DFT results

When a self-trapped hole in BeTe in F-43m is calculated with DFT-r2SCAN (remark: no self-trapped carrier was found), the polaron stabilization energy is 0.00 eV. When CsCdAsS3 in No. 14 is calculated with r2SCAN+rVV10, the hole effective mass at 2° from the c* axis is 2.5 m0, the mh* (2° from a) is 7.6 m0 and the effective hole mass parallel to b is 9.7 m0. When Cd4Al6PoO12 in No. 217 is calculated with r2SCAN shifted to the HSE06 gap + SOC, the photon energy hν at the 10 per micron onset of direct absorption is 3.83 eV, the coefficient of direct absorption for 589 nm light is 0.00 per μm and the limiting efficiency of a 0.5-micrometre-thick solar cell based on the direct absorption spectrum is 5.0 %. When Zr6FeSi2 in No. 189 is calculated with DFT-r2SCAN, the iron site moment is 1.97 μ_B. When YPt3B in No. 99 is calculated with DFT-r2SCAN, the interband part of Im ε(ω) at a photon energy of 3 eV is 16 and the interband part of Im ε(ω) at a photon energy of 5 eV is 7.0. We ran DFT-HSE06 on a W atom occupying a Ga site in a-O-In-Ga-Zn (14.3 at.% In, 14.3 at.% Ga and 14.3 at.% Zn, balance O) (mean over sites) (remark: this method missed its lab check; a learned potential made the glass) and found that its E_vert(+2→+3) referenced to the valence band maximum is 1.12 eV and its vertical charge transition level below the CBM, charge +2 to +3 is 1.53 eV. When Pm2O3 in Ia-3 is calculated with DFT-r2SCAN, the high-frequency dielectric constant is 3.95, the ε_ion is 10.2, the optical refractive index is 1.99, the birefringence is 0.000, the reflectance R (hν < Eg) is 0.109 and the αel is 9.94 Å³ per formula unit. We ran DFT-r2SCAN on Fe2Al3Si in No. 227 and found that its ratio of the two largest principal plasma energies (smaller/larger) is 1, its fraction of incident solar radiation absorbed by a flat surface is 49 %, its luminous transmittance in daylight (10 nm film) is 25 %, its localised surface plasmon Q factor (−ε1/ε2) for 800 nm light is 0.00, its reflectance at 800 nm is 57 % and its 800 nm reflectivity contrast between light polarizations is 0 points. When BaHgSn in No. 194 is calculated with DFT-r2SCAN, the interband part of Im ε(ω) at a photon energy of 3 eV is 12 and the interband part of Im ε(ω) at a photon energy of 5 eV is 6.4. When NbO2I in No. 62 is calculated with r2SCAN + SOC (remark: The undoped crystal's own electrons and holes change the coefficient by 10 μV/K or more up to 10¹⁸ per cm³ at 900 K, and the second set's often at heavier doping and lower temperature too. Those values hang on the gap, and on giving electrons and holes the same relaxation time. r2SCAN usually makes a gap too narrow. HSE06 gives these bands a gap of 1.67 eV), the Seebeck coefficient along b at zero doping and T = 600 K is -445 uV/K and the Seebeck coefficient along b at zero doping and T = 900 K is -280 uV/K. We ran DFT-r2SCAN on Pt7Ag3 in Amm2 and found that its interband part of Im ε(ω) at a photon energy of 0.5 eV is 140, its interband part of Im ε(ω) at a photon energy of 0.75 eV is 91, its interband part of Im ε(ω) at a photon energy of 1 eV is 68, its interband part of Im ε(ω) at a photon energy of 1.25 eV is 48, its interband part of Im ε(ω) at a photon energy of 1.5 eV is 36 and its interband part of Im ε(ω) at a photon energy of 2 eV is 22. We ran DFT-r2SCAN on NiPdP in No. 189 and found that its imaginary part of the dielectric function at 633 nm is 18.